First-principles data

| crystal | space group | system | functional | remark | result |
|---|---|---|---|---|---|
| Cs2PaOCl5 | I4mm, #107 | - | r2SCAN+rVV10 shifted to the HSE06 gap | - | threshold energy for direct absorption of 1 per micrometer 5.48 eV; computed absorption onset energy minus bandgap 0.23 eV; threshold energy for direct absorption of 10 per micrometer 5.74 eV; linear absorption coefficient (direct transitions, 589 nm) 0.00 per μm; photovoltaic efficiency limit of a 0.5 μm film from direct optical transitions 0.0 % |
| Cu2HgSnTe2Se2 | C2, #5 | fluorine on the selenium site, in the growth regime where the defect forms most readily | r2SCAN+rVV10 with HSE06 band edges | - | energy of formation for net charge +1 with the electron chemical potential at the VBM 1.23 eV; energy of formation for net charge -1 with the electron chemical potential at the VBM 1.56 eV |
| R-3m RbSmO2(10-14) on F-43m GaAs(111)B | - | - | r2SCAN+rVV10 | - | work of interfacial separation 1.07 J m-2; shortest distance across the interface 1.82 angstrom; interface dipole Δ -2.31 eV |
| P21/c MoO2(010) on F-43m GaP(110) | - | - | r2SCAN+rVV10 | this method failed a lab check: work of separation | work of interfacial separation 0.94 J m-2 |